{"compound": "half-Heusler TiIrAs", "method": "PET-OMat-S (machine-learned potential)", "compression modulus [GPa]": 160}
{"compound": "triclinic C12H17N3O7", "space_group": "P-1, triclinic", "method": "r²SCAN+rVV10 shifted to the HSE06 gap", "RI (long-wavelength limit)": 1.77, "optical dielectric constant": 3.14, "RI at 589 nm": 1.86, "long-wavelength birefringence": 0.532, "589 nm birefringence": 0.689, "νd": 9.1}
{"compound": "triclinic CeHf7O16", "space_group": "P1, triclinic", "method": "DFT-r2SCAN", "Vzz(Ce) [×10²¹ V/m²]": -10.6, "asymmetry parameter of the electric field gradient at Ce": 0.80}
{"compound": "trigonal FePdIrO6", "space_group": "P-31c, trigonal", "method": "r²SCAN+U", "logarithmic derivative of the magnetic moment with respect to volume": 0.56, "inverse volume compressibility [GPa]": 186}